Simulation summary

We ran HSE06 hybrid DFT on the (100) face of ZrPdAs2 (P4/nmm) (5.8 Å thick) and found that its calculated VBM–CBM gap is 0.00 eV.